According to r2SCAN+rVV10 with HSE06 band edges, a S interstitial in S2Ti [R-3m, #166] (in the growth that favours it most) has a formation energy with Fermi level at valence band top (charge +2) of 0.67 eV and a formation energy with Fermi level at valence band top (charge 0) of 1.42 eV.
According to r²SCAN, IrO6PdSr [P-31c, #163] has a Neel temperature of 68 K, a mean field temperature of 85 K, a Curie Weiss temperature of 27 K, a magnon bandwidth of 19 meV and a fastest magnon speed of 4.6 km/s.